DFT results

1. orthorhombic La₄Zn₃Cu (Pmm2): PET-OMat-S (machine-learned potential) lowest zone-centre optic mode frequency (negative when imaginary) 24.34 cm^-1
2. trigonal ZrNb₃Sn₂C₂ (P3m1): DFT (r2SCAN) absorptive part ε_2 of the interband dielectric function averaged from 800 to 2500 nm 35